First-principles data

cubic Ba4LaSn3O12 (Im-3m); r²SCAN; calculated insulating-spin bandgap: 3.96 eV
monoclinic K2Ce3S6 (C2/m); r2SCAN+rVV10; calculated insulating-spin bandgap: 2.80 eV